Q: What does r2SCAN+D3(BJ) give for WTiMo2S8 [P-6m2, hexagonal]?
A: The unit cell volume is 218.0 Å³ and the number of formula units Z is 1.

Task: estimate the r2SCAN+U+rVV10 result for Mn2Ge5O12 [P-1, triclinic].
Answer: unit-cell volume 206.2 Å³ and number of formula units Z 1

Q: What does MACE-MPA-0 (machine-learned potential) give for CsGaS2-mC16 [C2/c]?
A: The unit cell volume (16 atoms) is 530.0 Å³.

Q: What does GGA-PBEsol give for Sc6Co4NiPd [I4/mmm, tetragonal]?
A: The unit cell volume is 363.6 Å³ and the number of atoms in the cell is 24.

Q: What does vdW-DF-C09 give for LiSnP [P3m1]?
A: The conventional cell volume (3 atoms) is 67.39 Å³.

Task: estimate the r2SCAN+U result for Ag3CuO6 [P1, triclinic].
Answer: cell volume (10 atoms) 118.6 Å³

Q: What does Stillinger-Weber (force field) give for Hg3Se2Te [P3m1, trigonal]?
A: The volume of the unit cell is 179.5 Å³ and the number of formula units Z is 1.

Task: estimate the MS2 result for LiNbIrAl [F-43m, cubic].
Answer: conventional cell volume 229.3 Å³, number of formula units Z 4 and volume per atom 14.33 Å³

Q: What does PBE+D3(BJ) give for MgN2 [I4/mmm]?
A: The unit-cell volume is 58.22 Å³, the number of formula units Z is 2 and the volume per atom is 9.703 Å³.

Q: What does r2SCAN meta-GGA give for Au3Zn2Sn [P-3m1, trigonal]?
A: The cell volume (Z = 1) is 111.6 Å³ and the volume per atom is 18.60 Å³.

Q: What does r2SCAN meta-GGA give for Tb6AuSb5 [C2/m, monoclinic]?
A: The cell volume (24 atoms) is 703.7 Å³.

Q: What does r2SCAN meta-GGA give for Co7Ni [Fm-3m, cubic]?
A: The unit cell volume (Z = 4) is 344.3 Å³.

Task: estimate the r2SCAN meta-GGA result for Ag (metallic silver) [Fm-3m, cubic].
Answer: unit cell volume 69.43 Å³, number of atoms in the cell 4 and volume per atom 17.36 Å³

Task: estimate the MACE-MPA-0 (machine-learned potential) result for In3GaSb4 [Cm, monoclinic].
Answer: unit cell volume 551.1 Å³, number of formula units Z 2 and volume per atom 34.45 Å³

Q: What does r2SCAN meta-GGA give for BaSnS2 [P21/c, monoclinic]?
A: The unit-cell volume is 473.2 Å³ and the number of atoms in the cell is 16.

Q: What does GGA-PBEsol give for Zr2Co2Ni [Immm, orthorhombic]?
A: The conventional cell volume is 145.9 Å³ and the number of atoms in the cell is 10.

Task: estimate the HSE06 hybrid DFT result for antiperovskite Sr3SnO [Pm-3m, cubic].
Answer: cell volume (5 atoms) 136.3 Å³ and volume per atom 27.25 Å³

Q: What does r2SCAN+rVV10 give for Sr3CoFe2O6 [P4/mmm, tetragonal]?
A: The volume of the conventional unit cell (12 atoms) is 159.5 Å³ and the volume per atom is 13.29 Å³.

Task: estimate the r2SCAN meta-GGA result for Sc4O2SbTe [P-6m2, hexagonal].
Answer: unit cell volume (8 atoms) 136.1 Å³

Task: estimate the HSE06 hybrid DFT result for HfNbGaC [P-6m2, hexagonal].
Answer: unit cell volume 121.3 Å³, number of formula units Z 2 and volume per atom 15.16 Å³

Task: estimate the r2SCAN meta-GGA result for Zn2Cd3S3Se2 [Imm2].
Answer: conventional cell volume 484.2 Å³ and number of formula units Z 2

Q: What does MACE-MPA-0 (machine-learned potential) give for LaLuN2 [P4/mmm, tetragonal]?
A: The unit-cell volume (Z = 1) is 64.86 Å³.

Task: estimate the r2SCAN+rVV10 result for Eu2SF2 [P-3m1, trigonal].
Answer: volume of the unit cell (Z = 1) 98.05 Å³

Task: estimate the BLYP result for Li2In2GeSe6 [Cc, monoclinic].
Answer: volume of the unit cell (44 atoms) 1298 Å³

Q: What does DFT-LDA give for TiPtZn2 [Fm-3m, cubic]?
A: The unit cell volume (Z = 4) is 218.4 Å³.

Task: estimate the r2SCAN meta-GGA result for VCu2Zn [P4/mmm, tetragonal].
Answer: volume of the conventional unit cell (Z = 2) 100.9 Å³ and volume per atom 12.61 Å³

Task: estimate the GGA-PBEsol result for Ni2Cu2Al3 [I4mm, tetragonal].
Answer: unit-cell volume (Z = 2) 168.4 Å³

Q: What does r2SCAN+D3(BJ) give for LaBrI2 [Cmcm, orthorhombic]?
A: The cell volume V (16 atoms) is 597.4 Å³.

Task: estimate the r2SCAN meta-GGA result for TiB12 [Fm-3m].
Answer: unit-cell volume (52 atoms) 395.2 Å³

Q: What does r2SCAN meta-GGA give for La5Mg4Ag [P4/mmm, tetragonal]?
A: The conventional cell volume (10 atoms) is 306.9 Å³.

Task: estimate the r2SCAN+rVV10 result for YGaS2 [R-3m, rhombohedral].
Answer: volume of the unit cell (hexagonal axes, Z = 3) 282.6 Å³

Task: estimate the r2SCAN+D3(BJ) result for SiAsH6F [R3m].
Answer: unit cell volume (hexagonal axes, Z = 3) 395.6 Å³